Computed values

Formula & System & Theory & Remark & Only stable charge [e] \\
\hline
wurtzite GaN & defect pair of a substitutional Cd impurity at the Ga site and interstitial H & DFT-HSE06 & shallow levels aren't counted & 0 \\
Ge-I & substitutional Al dopant & DFT-HSE06 & shallow levels aren't counted & -1 \\